Calculated properties

## zinc-blende GaN [F-43m]
the study of doping limits (r2SCAN, against HSE06's band edges) results
n-type doping limit below the conduction-band bottom: -1.53 eV
p-type doping limit above the valence-band top: 0.06 eV
higher doping limit: 0.06 eV

## Tl2HgBr8 (thallium mercury bromide) [C2/m, no. 12]
the study of doping limits (r2SCAN+rVV10, against HSE06's band edges) results
n-type doping limit below the conduction-band bottom: 0.26 eV
p-type doping limit above the valence-band top: 0.94 eV